| compound | space group | case | functional | remark | r2SCAN NH3* dissociation barrier [eV] | NH3 dissociation barrier starting from the gas-phase molecule at the r2SCAN level [eV] | transition-state energy ETS for dissociative adsorption of NH3 (r²SCAN) [eV] |
|---|---|---|---|---|---|---|---|
| Dy3 Sb2 Te1 | Immm | (010) surface | r²SCAN | on (010), N next to Dy, H to Dy and Sb | 1.80 | 0.69 | 0.694 |
| Ba6 Ga2 O1 | P21/c | (10-4) surface | r²SCAN | on (10−4), next to Ba | 0.63 | 0.02 | 0.021 |